First-principles data

scandium osmium beryllium silicide (Sc3OsBe3Si2) in P-62m; r2SCAN meta-GGA; unit cell volume (9 atoms): 133.7 Å³; volume per atom: 14.86 Å³
Sr2Mn(PO4)(P2O7) in P21/c; r2SCAN+U; unit cell volume (68 atoms): 862.2 Å³
cesium silver gallium fluoride (Cs2AgGaF6) in Fm-3m; WC; unit cell volume: 671.1 Å³; number of formula units Z: 4
BaSc2As2 in I4/mmm; PET-OMat-S (machine-learned potential); unit cell volume (10 atoms): 272.7 Å³; volume per atom: 27.27 Å³
intermetallic SrCuSn in P4/nmm; DFT-LDA; unit cell volume: 144.0 Å³; number of atoms in the cell: 6; volume per atom: 24.01 Å³
gallium aluminum phosphide (Ga2AlP3) in I-4m2; RPBE; unit cell volume: 259.9 Å³; number of formula units Z: 2
sodium barium hydride (NaBaH3) in Imma; r2SCAN meta-GGA; unit cell volume: 317.8 Å³; number of formula units Z: 4; volume per atom: 15.89 Å³
Ca2ZnGe in Fm-3m; r2SCAN meta-GGA; unit cell volume: 380.5 Å³; number of atoms in the cell: 16
CuF2·2H2O in C2/m; r2SCAN+rVV10; unit cell volume: 144.9 Å³; number of atoms in the cell: 18
Sr2CaF6 in I4/mmm; r2SCAN meta-GGA; unit cell volume (18 atoms): 274.5 Å³
zirconium gallium germanide (ZrGa2Ge) in P4/mmm; PET-MAD-S 1.6 (machine-learned potential) (remark: doubtful: it relaxed to a cell whose proportions differ from the given one's by over 8%); unit cell volume (Z = 1): 70.03 Å³; volume per atom: 17.51 Å³
wurtzite-kesterite Cu2ZnGeS4; r2SCAN meta-GGA; unit cell volume (16 atoms): 297.1 Å³
intermetallic La3LuNi4Sn2 in Amm2; r2SCAN meta-GGA; unit cell volume (Z = 2): 430.9 Å³
tavorite LiFe(PO4)(OH); r2SCAN+rVV10; unit cell volume (Z = 2): 172.4 Å³
MgHf2B6 in P6/mmm; DFT (PBEsol); unit cell volume (9 atoms): 86.79 Å³; volume per atom: 9.644 Å³
SiGe7 in P-43m; DFT (PBEsol); unit cell volume: 181.7 Å³; number of formula units Z: 1